Calculated properties

1. Na3YIn2S6 (C2/m): LDA cell volume V (24 atoms) 494.7 Å³
2. CuF2 (Cmmm): r2SCAN+U cell volume (6 atoms) 70.56 Å³
3. ordered AuCl0.5Br0.5 (Amm2): PBE (remark: doubtful: it relaxed to a cell whose proportions differ from the given one's by over 8%) cell volume V 190.9 Å³, number of atoms in the cell 8, volume per atom 23.87 Å³
4. RbKCl2 (Fm-3m): LDA unit cell volume 410.7 Å³, number of formula units Z 4
5. Cu2SnSiP4 (Ama2): PET-OMAD-S (machine-learned potential) volume of the conventional unit cell 607.6 Å³, number of formula units Z 4, volume per atom 18.99 Å³
6. Ba6GaN (R-3): r²SCAN cell volume V (hexagonal axes) 1101 Å³, number of formula units Z 3
7. NbW2AlN4 (P3m1): PET-OMat-S (machine-learned potential) unit cell volume (Z = 1) 95.37 Å³, volume per atom 11.92 Å³
8. wurtzite indium mononitride (P63mc): GFN1-xTB (tight binding) unit cell volume 69.67 Å³, number of formula units Z 2
9. scandium orthotantalate (ScTaO4) (P1): MACE-MPA-0+D3(BJ) (machine-learned potential) unit-cell volume 283.1 Å³, number of atoms in the cell 24
10. HoRuIrSi2 (P4/nmm): r²SCAN conventional cell volume 162.9 Å³, number of formula units Z 2, volume per atom 16.29 Å³
11. ZnAs2Te (R3m): vdW-DF2 unit cell volume (hexagonal axes, Z = 3) 360.4 Å³, volume per atom 30.03 Å³
12. SrCu2Ga (R-3m): PBEsol volume of the conventional unit cell (hexagonal axes) 245.9 Å³, number of formula units Z 3, volume per atom 20.49 Å³
13. Sn (C2/m): PET-OMAD-S (machine-learned potential) unit-cell volume (16 atoms) 580.6 Å³
14. Cs2Li2SiO4 (P-1): PBE conventional cell volume (18 atoms) 299.7 Å³
15. In3AlP2Sb2 (R3m): r²SCAN cell volume V (hexagonal axes) 692.2 Å³, number of formula units Z 3
16. GaN (P42/mnm): LDA unit cell volume 96.48 Å³, number of formula units Z 4
17. Hf2ZrS3Se3 (R3): rev-vdW-DF2 unit cell volume (hexagonal axes) 634.9 Å³, number of formula units Z 3, volume per atom 23.52 Å³
18. KAlTe2 (I4/mcm): LDA volume of the conventional unit cell (Z = 4) 479.1 Å³
19. La2ZnP4 (P-4m2): r²SCAN volume of the conventional unit cell (7 atoms) 152.5 Å³
20. Cs3KNa2Y2(O2)F10 (C2/c): r2SCAN+rVV10 unit cell volume 1454 Å³, number of atoms in the cell 80
21. fluorite CdF2 (Fm-3m): PET-MAD-S 1.6 (machine-learned potential) cell volume 155.9 Å³, number of atoms in the cell 12
22. SrAu2 (P6/mmm): r2SCAN+rVV10 volume of the conventional unit cell (3 atoms) 74.46 Å³
23. Ca3ZnF8 (Pm-3m): revPBE volume of the conventional unit cell 162.3 Å³, number of formula units Z 1
24. B3AlP4 (Amm2): LDA unit cell volume (Z = 2) 214.9 Å³
25. Ba2TiZrO6 (P4/mmm): PBEsol conventional cell volume (10 atoms) 135.9 Å³, volume per atom 13.59 Å³
26. Zr2I5F (Amm2): r2SCAN+D3(BJ) unit cell volume (16 atoms) 602.4 Å³
27. anatase titanium(IV) oxide: GFN1-xTB (tight binding) volume of the conventional unit cell (12 atoms) 122.1 Å³
28. Mn2Co3Ge (P-3m1): r²SCAN cell volume (6 atoms) 68.94 Å³, volume per atom 11.49 Å³
29. rock-salt mercury(II) selenide: HSE03 conventional cell volume 188.7 Å³, number of atoms in the cell 8, volume per atom 23.59 Å³
30. InGaF6 (R-3): r²SCAN cell volume V (hexagonal axes) 311.8 Å³, number of formula units Z 3
31. Zn3MnVN4 (P1): r²SCAN unit cell volume 221.2 Å³, number of formula units Z 2
32. Pt2Cd3 (P-3m1): r2SCAN+rVV10 unit-cell volume 97.46 Å³, number of formula units Z 1